Simulation summary

Task: estimate the r2SCAN+rVV10 result for AgKO2Rb2 (space group No. 58).
Answer: effective mass of holes in the c direction 10 m₀, hole mass along the b-axis 13 m₀ and mh* along a 15 m₀

Task: estimate the r2SCAN+rVV10 result for C13H12ClNO3S (space group P-1).
Answer: effective mass of holes at 10° to the a-axis 4.8 m₀ and hole effective mass at 13° from the normal to the ac plane 13 m₀

Q: What does DFT-r2SCAN give for ZnPtF6 (space group R-3)?
A: The hole effective mass mh* in the (001) plane is 4.7 m₀ and the effective mass of holes in the c direction is 2.9 m₀.

Task: estimate the r2SCAN+rVV10 result for C6H12N4O6 (space group P21/c).
Answer: mh* (16° from a*) 10 m₀ and hole mass along the b-axis 11 m₀